- amorphous Si₀.₆₃B₀.₃₇O₀.₆₉₁N₀.₇₄₉: r2SCAN+rVV10 (remark: a learned potential made the glass) vibrational entropy S_vib at 300 K 1.30 k_B per atom, zero-point vibrational energy 119 meV/atom
- NiFe₃Mo₂ (space group P6₃/mmc): r²SCAN E above hull 150 meV/atom, cohesive energy 4.88 eV per atom, N(EF) 1.06 per eV per atom, bare Sommerfeld coefficient 14.94 mJ/(mol K²), mass density 9.22 g/cc
- IrBaO₃ (space group Cmcm): r²SCAN E above hull 76 meV/atom, cohesive energy 5.29 eV per atom, N(EF) 0.31 per eV per atom, bare Sommerfeld coefficient 3.70 mJ/(mol K²), mass density 9.29 g/cc, ΔHf (incl. SOC) -1.771 eV per atom; vs expt.: IrBaO3 (3C): Sommerfeld coefficient 6.85 mJ/(mol K²) (low-temperature specific heat); IrBaO3 (5H, C2/m): density 9.08 g/cm³ (crystallographic density)
- Ni₅Zr (space group P6/mmm): r²SCAN E above hull 30 meV/atom, cohesive energy 5.10 eV per atom, N(EF) 0.80 per eV per atom, bare Sommerfeld coefficient 11.28 mJ/(mol K²), mass density 8.52 g/cc; vs expt.: Ni5Zr (AuBe5 type, F-43m): Sommerfeld coefficient 34.5 mJ/(mol K²)
- Rh₆ZrY₅ (space group Immm): r²SCAN E above hull 9 meV/atom, cohesive energy 5.78 eV per atom, N(EF) 0.53 per eV per atom, bare Sommerfeld coefficient 14.9 mJ/(mol K²), mass density 8.15 g/cc
- Sr3Mg4In2 (space group C2/m): r²SCAN E above hull 62 meV/atom, cohesive energy 2.15 eV per atom, N(EF) 0.48 per eV per atom, bare Sommerfeld coefficient 10.26 mJ/(mol K²), mass density 3.47 g/cc
- V2MoSi (space group Ama2): PBEsol+DMFT Sommerfeld constant 6.356 mJ/(mol K²)
- SrMgMnP₂O₈ (space group P1̄): harmonic phonons (r2SCAN+U, with PBEsol+U's Born charges) first phononic bandgap edge ratio f_upper/f_lower from r2SCAN+U (1 when there is no gap) 1.04, zero-point energy (r2SCAN+U) 84.4 meV/atom, lattice vibrational entropy at 298 K from r²SCAN+U harmonic phonons 238 J/(mol K), phonon heat capacity at 298 K in the harmonic approximation (r2SCAN+U) 221 J/(mol K)
- Ba8PtIn2 (space group C2/m): r²SCAN E above hull 64 meV/atom, cohesive energy 2.83 eV per atom, N(EF) 0.72 per eV per atom, bare Sommerfeld coefficient 18.7 mJ/(mol K²), mass density 5.27 g/cc, ΔHf (incl. SOC) -0.392 eV per atom
- Ga₂Pd₅Ba (space group Immm): r²SCAN E above hull 27 meV/atom, cohesive energy 4.18 eV per atom, N(EF) 0.27 per eV per atom, bare Sommerfeld coefficient 5.20 mJ/(mol K²), mass density 9.06 g/cc
- ZnPtRhCa₂ (space group Imm2): r²SCAN E above hull 0.0 meV/atom, cohesive energy 4.10 eV per atom, N(EF) 0.34 per eV per atom, bare Sommerfeld coefficient 4.05 mJ/(mol K²), mass density 7.20 g/cc, ΔHf (incl. SOC) -0.727 eV per atom
- AlB2-type TaB₂ (space group P6/mmm): r2SCAN, quasi-harmonic to first order, at constant pressure, with the electrons' part, if any constant-pressure heat capacity Cp at 300 K computed with the r2SCAN functional 51.0 J/(mol K); vs expt.: heat capacity 48.12 J/(mol K) (298.15 K)
- ZrRuAl (space group Cmcm): r²SCAN E above hull 65 meV/atom, cohesive energy 5.88 eV per atom, N(EF) 0.54 per eV per atom, bare Sommerfeld coefficient 3.81 mJ/(mol K²), mass density 7.08 g/cc
- BeLuRbF₆ (space group P2₁/m): r²SCAN entropy of lattice vibrations at 50 K 20.7 J/(mol K), entropy of lattice vibrations at 100 K 68.4 J/(mol K), entropy of lattice vibrations at 200 K 154.8 J/(mol K), entropy of lattice vibrations at 298 K 222.3 J/(mol K), entropy of lattice vibrations at 600 K 360.9 J/(mol K), entropy of lattice vibrations at 1000 K 471.6 J/(mol K)
- amorphous 37B₂O₃–42.5SiO₂–20.5TiO₂ (mol%): r2SCAN+rVV10 (remark: a learned potential made the glass) vibrational entropy S_vib at 300 K 1.72 k_B per atom, zero-point vibrational energy 113 meV/atom
- WMoCo2P4 (space group P-6m2): r²SCAN E above hull 0.0 meV/atom, cohesive energy 5.13 eV per atom, N(EF) 0.46 per eV per atom, bare Sommerfeld coefficient 8.64 mJ/(mol K²), mass density 8.29 g/cc, ΔHf (incl. SOC) -0.550 eV per atom